DFT results

* CsLiBr2 (P4/nmm), electrons: r2SCAN + spin-orbit coupling maximum PF/τ at 300 K with a Seebeck coefficient of at least 100 μV/K in magnitude 2.5 ×10¹⁰ W/(m K² s), maximum PF/τ at 600 K with a Seebeck coefficient of at least 100 μV/K in magnitude 7.0 ×10¹⁰ W/(m K² s), maximum PF/τ at 900 K with a Seebeck coefficient of at least 100 μV/K in magnitude 16 ×10¹⁰ W/(m K² s)